DFT results

According to HSE06 hybrid DFT, GaI5Rb4 (I4, No. 79) (remark: doubtful: it includes the strain energy of another functional's geometry) has a formation energy of -1.44 eV atom⁻¹.
At the r2SCAN meta-GGA level, Ca3Ni4Si2 (C2/m, No. 12) shows a formation energy of -0.49 eV atom⁻¹.
At the r2SCAN meta-GGA level, AuBa5Pd (C2/c, No. 15) shows a formation energy of -0.36 eV atom⁻¹.
According to TPSS, AsHfN (P4/nmm, No. 129) (remark: doubtful: it includes the strain energy of another functional's geometry) has a formation energy of -1.14 eV atom⁻¹.
At the r2SCAN meta-GGA level, Cr32N3 (P2/m, No. 10) shows a formation energy of -0.06 eV atom⁻¹.
At the r2SCAN meta-GGA level, Sr2PbGe2 (Cmmm) shows a formation energy of -0.64 eV atom⁻¹.
At the r2SCAN meta-GGA level, ordered Mg0.6Zn0.4Te (I-4m2, No. 119) shows a formation energy of -0.84 eV atom⁻¹.
According to PBE0, B6Ba6O18SrTh (R-3, No. 148) has a formation energy of -3.00 eV atom⁻¹.
At the r2SCAN meta-GGA level, CaNi2P2Pa (P-3m1, No. 164) shows a formation energy of -1.16 eV atom⁻¹.
According to r2SCAN meta-GGA, O6RhScSr2 (Fm-3m, No. 225) has a formation energy of -2.58 eV atom⁻¹.
At the DFT-LDA level, As4CdGa2Sn (I-42m, No. 121) (remark: doubtful: it includes the strain energy of another functional's geometry) shows a formation energy of -0.18 eV atom⁻¹.
According to r2SCAN meta-GGA, S3Se2TeZn6 (P31m, No. 157) has a formation energy of -0.84 eV atom⁻¹.
According to r2SCAN meta-GGA, H2PPd6 (P2_1/m, No. 11) has a formation energy of -0.25 eV atom⁻¹.
At the PET-OMat-S (machine-learned potential) level, HgNa2SeSiTe3 (Cm, No. 8) shows a formation energy of -0.47 eV atom⁻¹.
According to r2SCAN meta-GGA, AsBiMg2O6 (Cmcm, No. 63) has a formation energy of -2.08 eV atom⁻¹.
According to r²SCAN+D3(BJ), InO2Sb (R-3m, No. 166) has a formation energy of -1.39 eV atom⁻¹.